{"compound": "HfC2N4", "space_group": "#15", "method": "DFT (r2SCAN)", "unit cell volume [Å³]": 456.4, "number of formula units Z": 4}
{"compound": "Ca-Pt-Al compound CaPt3Al2", "space_group": "#191", "method": "DFT-PBE", "cell volume V (Z = 1) [Å³]": 108.2}
{"compound": "Cu3FeSe4 (copper iron selenide)", "space_group": "#215", "method": "SevenNet-l3i5 (machine-learned potential)", "unit-cell volume (Z = 1) [Å³]": 177.6}
{"compound": "BaMgZnP2 (barium magnesium zinc phosphide)", "space_group": "#156", "method": "LAK", "unit cell volume [Å³]": 120.8, "number of atoms in the cell": 5, "volume per atom [Å³]": 24.16}
{"compound": "C6Cl6", "space_group": "#14", "method": "HSE06+D3(BJ)", "cell volume [Å³]": 460.6, "number of formula units Z": 2}
{"compound": "SiSe2", "space_group": "#205", "method": "rev-vdW-DF2", "volume of the conventional unit cell (12 atoms) [Å³]": 237.6}
{"compound": "CsMn4AsTe3", "space_group": "Cmcm", "method": "r2SCAN+rVV10", "unit cell volume (36 atoms) [Å³]": 1187}
{"compound": "ZnGeN2", "space_group": "#160", "method": "PET-MAD-S 1.6+D3(BJ) (machine-learned potential)", "cell volume (hexagonal axes) [Å³]": 136.7, "number of atoms in the cell": 12, "volume per atom [Å³]": 11.39}
{"compound": "PbCsBr2Cl", "space_group": "#123", "method": "DFT-PBE", "unit-cell volume [Å³]": 206.9, "number of atoms in the cell": 5, "volume per atom [Å³]": 41.37}
{"compound": "ScGeSe3", "space_group": "#148", "method": "rVV10", "unit cell volume (hexagonal axes) [Å³]": 766.1, "number of formula units Z": 6}
{"compound": "BaZn2AlSi (barium zinc aluminum silicide)", "space_group": "#42", "method": "DFT-PBEsol", "unit cell volume (Z = 4) [Å³]": 413.8, "volume per atom [Å³]": 20.69}
{"compound": "Ba3Ho4O9 (barium holmium oxide)", "space_group": "#155", "method": "DFT-PBEsol", "unit cell volume (hexagonal axes, Z = 3) [Å³]": 790.1}
{"compound": "HfSiO4", "space_group": "#113", "method": "PET-OMAD-S (machine-learned potential)", "volume of the conventional unit cell (12 atoms) [Å³]": 120.0}
{"compound": "Mg2FeNbO6 (magnesium iron niobium oxide)", "space_group": "#11", "method": "PBE+U", "cell volume V (Z = 2) [Å³]": 214.2}
{"compound": "CsI", "space_group": "Fm-3m", "method": "PET-OMAD-S (machine-learned potential)", "unit cell volume [Å³]": 444.4, "number of atoms in the cell": 8}
{"compound": "Ag3O", "space_group": "P-31m", "method": "DFT-PBE", "cell volume V (Z = 2) [Å³]": 126.2}